* Sc$_{5}$Pb$_{3}$ in contact with Ge(100): r2SCAN interfacial energy -0.61 J/m²
* hexagonal Ti$_{4}$GeN$_{3}$ (P6$_{3}$/mmc): r2SCAN net magnetization 0.00 μB per atom
* tetragonal ZnV$_{2}$O$_{4}$ (I4$_{1}$/amd): PBEsol+DMFT maximum dynamically screened moment of a d shell in the paramagnetic state 1.890 μ_B, largest instantaneous d-electron local moment 2.131 μ_B
* tetragonal ordered CdTe$_{0.5}$Se$_{0.25}$S$_{0.25}$ (I-42m), F on the S site: HSE06 (+/0) thermodynamic transition level above the valence band edge 1.36 eV, donor ionization energy (+/0) 0.01 eV
* TaRh2Ni (P4/mmm): HSE06 softest optical mode frequency at q = 0 (negative if unstable) 120.8 cm^-1
* triclinic ordered Sn$_{0.5}$Ge$_{0.5}$Se$_{0.125}$S$_{0.125}$Te$_{0.75}$ (P-1): r2SCAN formation energy per atom -0.14 eV/atom
* rhombohedral Ge$_{5}$Si$_{8}$C (R3m), biaxial ε$_{∥}$ = -1%, (0001) plane: vdW-DF electronic density of states near the Fermi level (within about 0.4 eV) 0.056 states/eV per atom, ΔE vs. the undeformed cell 2.253 meV/atom, avg. in-plane stress (+ = tension) -1.784 GPa
* Na2CaPuSe4 (P2/m): r2SCAN+rVV10 avg. Bader vol. (Na) 9.6 Å3, avg. Bader vol. (Ca) 13.6 Å3, avg. Bader vol. (Pu) 20.0 Å3, avg. Bader vol. (Se) 38.1 Å3
* tetragonal Y$_{2}$NiN$_{2}$ (I4/mmm): PBEsol mass density 6.308 g/cc, mean nearest-neighbour distance 2.030 Å, cell parameter a 3.424 Å, cell length c 11.88 Å, average distance from the Ni site to its 2 nearest neighbors 1.861 Å
* orthorhombic CaAuInGa (Cmc2$_{1}$): r2SCAN Ga 4s PDOS per atom integrated over occupied states 1.3, Ga 4s-band center vs. E$_{F}$ (occupied states) -6.32 eV, Ga 4p PDOS per atom integrated over occupied states 2.6, Ga 4p-band center vs. E$_{F}$ (occupied states) -2.92 eV
* hexagonal Zr$_{3}$Ir$_{2}$AuAl$_{3}$ (P-62m): r2SCAN reflectance dip wavelength 410 nm, minimum reflectance of the dip 47 %
* B2PAs (I-42d), -1.5% uniaxial strain along [110]: PBEsol (remark: without LO-TO splitting) top zone-centre optical mode 800 cm^-1